Calculated properties

DyAsTe in Pnma / DD-RSH-CAM (remark: 4f levels left out) / calculated band gap by DD-RSH-CAM: 0.47 eV